Computed values

According to r2SCAN+rVV10, triclinic ordered P$_{2}$Se$_{0.5}$S$_{0.5}$ [P$\bar{1}$] has a frequency of the lowest Γ-point optical mode (negative values denote imaginary frequencies) of 58.67 cm-1.
According to DFT-r2SCAN, TlYbS2 [R-3m] has an E above hull of 8 meV/atom, a cohesive energy of 4.01 eV per atom, a mass density of 7.24 g/cm³ and a ΔH$_{f}$ (incl. SOC) of -1.494 eV per atom.
At the DFT-r2SCAN level, tetragonal Al1 Au1 La2 [P4/mmm] shows a modulus of elasticity in shear of 24.3 GPa, an elastic modulus (E) of 64.1 GPa, a Poisson's ratio ν of 0.32, a mass density of 7.62 g/cm³, a bulk modulus −V(∂P/∂V) of 58.9 GPa and a universal anisotropy index A^U of 0.48.
According to DFT-HSE06, S on F's site in rutile MgF2 [P42/mnm] (remark: further charges may be stable) has an E$_{ZPL}$ (hole capture, initial charge -1) of 5.66 eV and a ⟨ħω⟩ (h⁺ capture, initial q = -1) of 59 meV.
At the r2SCAN+rVV10 level, Li3Ba2US6 [C2/m] shows an electric field gradient (EFG) V$_{zz}$ at barium nuclei of -6.75 ×10²¹ V/m², an electric field gradient asymmetry η at the barium nucleus of 0.88, a modulus of the barium nuclear quadrupole coupling e²Qq/h of 38.5 MHz and a highest Ba NQR frequency of 21.6 MHz.
According to PBEsol+U, monoclinic Cu1 F2 O3 W1 [P2$_{1}$/m] has a frequency of the most intense IR-active phonon of 635 cm-1, an intensity of the strongest infrared line of 2340 km/mol, a summed IR intensity ΣI_IR of 6565 km/mol and a maximum polar LO phonon wavenumber of 1050 cm-1.
At the r2SCAN+U level, monoclinic Ag1 Co1 F6 Zn1 [Cc] shows a C11 of 109 GPa, a C12 of 74.1 GPa, a C13 of 40.5 GPa, a C22 of 107 GPa, a C23 of 40.1 GPa and a C33 of 46.8 GPa.
According to DFT-r2SCAN, orthorhombic Ba1 Ge2 Ir2 [Fddd] has a partial DOS of Ba 5d states at E$_{F}$ per eV and Ba atom of 0.31, a partial DOS of Ir 5d states at E$_{F}$ per eV and Ir atom of 0.52, a partial DOS of Ge 4s states at E$_{F}$ per eV and Ge atom of 0.033 and a partial DOS of Ge 4p states at E$_{F}$ per eV and Ge atom of 0.22.
According to DFT-PBEsol, rhombohedral ordered Cd$_{0.75}$Hg$_{0.25}$S [R3m] has a frequency of the lowest Γ-point optical mode (negative values denote imaginary frequencies) of 24.91 cm-1.
When Kr (solid, Fm-3m) is measured, the band gap is 11.61 eV. At the HSE06+D3 level, Kr [R-3m] shows a theoretical lowest direct bandgap of 8.647 eV, a 50th-percentile optical transition energy of 14.32 eV and an E − E$_{hcp}$ of -0.09 meV/atom.
At the DFT-r2SCAN level, monoclinic O6 Se1 Sr3 [P2$_{1}$/c] shows a minimum Se–O interatomic distance of 1.81 angstrom and a minimum Sr–O interatomic distance of 2.38 angstrom.
According to r2SCAN+SOC, tetragonal Ac1 Ba2 F8 Rb1 [I$\bar{4}$m2] has a hole-band spin splitting of 16 meV and a SOC-induced conduction-band spin splitting of 0.00 meV.
At the DFT-r2SCAN level, orthorhombic Ag2 Au1 Te3 [Immm] shows a bare plasma frequency ω$_{pl}$ of 5.89 eV, a v$_{F}$,rms of 8.24 ×10⁵ m/s, a ρλ of 12.1 ×10⁻¹⁶ Ω m², a minimum plasma frequency of 5.08 eV, an ω$_{p}$,max of 6.50 eV and a resistivity × MFP along the best axis of 10.2 ×10⁻¹⁶ Ω m².
According to r2SCAN+rVV10, orthorhombic As2 Co1 Ta1 [Pnma] has a net magnetic moment μ of 0.00 μ_B/atom.
At the r2SCAN with HSE06's shift level, amorphous Si46Te31S23 (remark: a learned potential made the glass) shows a refractive index at 1550 nm of 2.786.
According to r2SCAN+U, orthorhombic Ba1 O15 V10 [Cmce] has a modulus of elasticity in shear of 91 GPa and an elastic modulus (E) of 233 GPa.
According to DFT-r2SCAN, Ta3FeB7 [Cmcm] has a C11 of 597 GPa, a C12 of 157 GPa, a C13 of 169 GPa, a C22 of 622 GPa, a C23 of 183 GPa and a C33 of 586 GPa.
According to r2SCAN+rVV10 with HSE06 band edges, the ScPt(110) [Pm$\bar{3}$m]/Ga$_{2}$AsP(100) [P$\bar{4}$m2] [zincblende (110)] interface (remark: this method failed a lab check: a barrier's change between two metals on one substrate) has a Schottky barrier height for electrons of 0.83 eV and a Schottky barrier height for holes of 0.93 eV.
At the DFT-r2SCAN level, monoclinic Al3 Pd7 [C2/m] shows a maximum ρλ over the transport axes of 24.4 ×10⁻¹⁶ Ω m².
According to DFT-r2SCAN, cubic Mg1 Rh7 [Fm$\bar{3}$m] has a K$_{0}$ of 242 GPa.
At the r2SCAN+U level, orthorhombic Ba1 Ni1 O5 Y2 [Immm] shows a C44 of 60.5 GPa, a C55 of 103 GPa and a C66 of 46.2 GPa.
At the DFT-HSE06 level, tetragonal Co1 Li2 O4 Sr1 [I$\bar{4}$2m] shows a theoretical smallest direct band-gap energy E$_{g}$,dir of 2.90 eV.
According to DFT-r2SCAN, Cr4GaAl [P4/mmm] has a net magnetic moment μ of 0.01 μ_B/atom.
According to PET-MAD-S 1.6 (machine-learned potential), monoclinic I2 S2 Sn3 [C2/m] has an average volume per atom of 34.3 Å^3/atom.
At the SevenNet-l3i5 (machine-learned potential) level, rhombohedral Ge1 Ni2 Y1 [R$\bar{3}$m] shows a frequency of the lowest Γ-point optical mode (negative values denote imaginary frequencies) of 66.21 cm-1.
At the DFT-HSE06 level, monoclinic Ba2 Ca1 Nb1 O6 [C2/m] (remark: doubtful: it includes the strain energy of another functional's geometry) shows a formation energy from the elements of -2.71 eV per atom.
At the DFT-HSE06 level, tetragonal Ga2 Ge1 Se1 [I$\bar{4}$2d] shows a theoretical band gap of 1.27 eV.
According to r2SCAN+rVV10 shifted to the HSE06 gap, trigonal Ra1 Sr2 Te3 [P$\bar{3}$m1] has a n(E ⊥ c) at 589 nm of 2.48 and an index of refraction along c at a wavelength of 589 nm of 2.51.
At the r2SCAN+rVV10 level, C16H12F3NO4S [P-1] shows an occupation n_2p per C atom of 2.7, an occupied C 2p band centre relative to the VBM of -4.70 eV, an occupation n_1s per H atom of 0.7, an occupied H 1s band centre relative to the VBM of -5.22 eV, an occupation n_2p per O atom of 4.6 and an occupied O 2p band centre relative to the VBM of -3.80 eV.
At the DFT-r2SCAN level, hexagonal F1 La1 Se1 [P$\bar{6}$m2] (temp. 600 K) shows an a-axis lattice thermal conductivity of a single 100 nm grain of 2.8 W/m·K, a κ$_{L}$ along b in a single 100 nm grain of 2.8 W/m·K and a c-axis lattice thermal conductivity of a single 100 nm grain of 2.6 W/m·K.
At the r2SCAN+D4 level, rhombohedral Cl1 Ir2 N1 Y4 [R$\bar{3}$m] (spin-restricted) shows a mass density of 7.74 g/cm³ and a DOS at E$_{F}$ of 0.52 per eV per atom.
At the r2SCAN+rVV10 level, monoclinic Cs1 Pu1 Se3 Tl1 [P2$_{1}$/m] shows a b-axis electron effective mass of 9.5 m0.